Experiment gives TiSi2 (Fddd) a work function of 4 eV (approximate mid-value of reported values).
Task: estimate the r²SCAN result for the (0001) hexagonal C40 titanium disilicide surface.
Answer: work function Φ 3.79 eV

Q: What does MS1 give for the (10-10) surface of MoCo2 (P63/mmc) (12.0 Å film) (remark: doubtful)?
A: The work function Φ is 4.54 eV.

Q: What does PBEsol give for a (0001)-oriented surface of Ti3Pd4In2 intermetallic (P-3m1, #164) (slab thickness = 8.5 Å)?
A: The work function Φ is 3.71 eV.

Task: estimate the PBEsol result for a film, in (100) orientation, of SrAu4ZnIn intermetallic (with a thickness of about 7 Å).
Answer: work function Φ 4.35 eV

Q: What does r²SCAN give for a (110)-oriented surface of La2Ni3 intermetallic (Cmce, #64) (Ni termination above LaNi)?
A: The work function Φ is 2.90 eV.

Task: estimate the r²SCAN result for the (10-1) Zr3ON surface (C2/m, #12).
Answer: work function Φ 2.98 eV

Task: estimate the r2SCAN+rVV10 result for a (100)-oriented surface of praseodymium iridium telluride (PrIrTe) (F-43m, #216).
Answer: work function Φ 3.70 eV

Q: What does r2SCAN+SOC give for a (10-10)-oriented surface of Sc2PdGa3 intermetallic (P63/mmc, #194) (slab thickness = 13.7 Å)?
A: The work function Φ is 3.52 eV.

Task: estimate the PBEsol result for a film, in (11-20) orientation, of Sc2AsSe (film thickness ~10 Å, {110}-oriented with respect to the parent cubic axes, Lu in place of the outermost Sc).
Answer: work function Φ 3.24 eV

Q: What does r²SCAN give for a (100)-oriented surface of distrontium iridium tetroxide (Sr2IrO4) (I4/mmm, #139)?
A: The work function Φ is 3.80 eV.

Q: What does r²SCAN give for a (100) film of Ag8Ge (about 9 Å thick)?
A: The work function Φ is 4.23 eV.

Task: estimate the N12 result for a (100)-oriented surface of Zr5In intermetallic (Cmmm, #65) (slab thickness = 8.8 Å).
Answer: work function Φ 3.57 eV

Task: estimate the BEEF-vdW result for a film, in (10-10) orientation, of YRhZn intermetallic (thickness ≈ 12 Å, indices referred to the ordered cell, Co substituted for the outermost Rh).
Answer: work function Φ 3.25 eV

Q: What does r²SCAN give for a (20-1)-oriented surface of lanthanum iridium oxide (La4IrO7) (C2/m, #12)?
A: The work function Φ is 3.46 eV.

Q: What does r²SCAN give for a (210)-oriented surface of tantalum rhodium germanide (TaRhGe) (Pnma, #62)?
A: The work function Φ is 4.63 eV.

Q: What does r²SCAN give for a (01-13)-oriented surface of Fe7Co2 intermetallic (P-3m1, #164)?
A: The work function Φ is 4.90 eV.

Task: estimate the r²SCAN result for a (10-11)-oriented surface of DyMn6Sn6 intermetallic (P6/mmm, #191) (2 Sn termination above 3 Mn).
Answer: work function Φ 4.36 eV

Task: estimate the r²SCAN result for the (110) surface of YCu2O4 (C2/c) (ending in half a plane of Cu over YO).
Answer: work function Φ 5.05 eV

Task: estimate the r²SCAN result for the (011) surface of Sc4GeS2 (Cmcm).
Answer: work function Φ 2.78 eV

Task: estimate the r2SCAN+rVV10 result for a (011)-oriented surface of barium strontium tin oxide (Ba2SrSnO) (Imma, #74) (Sr termination above O).
Answer: work function Φ 2.32 eV

Q: What does r²SCAN give for a (101)-oriented surface of yttrium chromium silicide (YCr2Si2) (I4/mmm, #139) (Y termination above Cr)?
A: The work function Φ is 2.67 eV.

Q: What does r²SCAN give for a (010)-oriented surface of CuIn3 intermetallic (P21/m, #11) (slab thickness = 3.9 Å)?
A: The work function Φ is 4.22 eV.

Q: What does r2SCAN+rVV10 give for the (150) Nb3SiC surface (Cmcm, #63)?
A: The work function Φ is 4.10 eV.

Task: estimate the r²SCAN result for a (112)-oriented surface of magnesium iridium phosphide (Mg3Ir2P2) (Cmcm, #63).
Answer: work function Φ 3.95 eV

Task: estimate the r²SCAN result for a (001)-oriented surface of scandium platinum silicide (ScPt2Si) (Cmcm, #63) (a half layer of ScSi termination above Pt).
Answer: work function Φ 3.57 eV

Task: estimate the r²SCAN result for a (20-1)-oriented surface of scandium zirconium nitride (Sc5Zr4N10) (C2/m, #12) (Sc2Zr2N5 termination above N).
Answer: work function Φ 2.83 eV

Q: What does r²SCAN give for the (11-20) Sc3SiB4 surface (P-6m2, #187)?
A: The work function Φ is 3.14 eV.

Q: What does r²SCAN give for a (110)-oriented surface of Ba3SrCa2 intermetallic (P4/mmm, #123) (slab thickness = 13.2 Å)?
A: The work function Φ is 2.36 eV.

Task: estimate the r²SCAN result for a (10-11)-oriented surface of zirconium antimonide (Zr5Sb4) (P63/mcm, #193).
Answer: work function Φ 3.83 eV

Task: estimate the r²SCAN result for the (31-1) Lu2Sc2SiBiTe2 surface (C2/m, #12).
Answer: work function Φ 3.66 eV

Q: What does r2SCAN+rVV10 give for a (10-11)-oriented surface of Y3Pd2 intermetallic (R-3, #148)?
A: The work function Φ is 3.30 eV.

Q: What does r²SCAN give for a (310)-oriented surface of titanium molybdenum nitride (Ti3MoN4) (Pm-3m, #221) (TiMoN2 termination above Ti2N2)?
A: The work function Φ is 3.47 eV.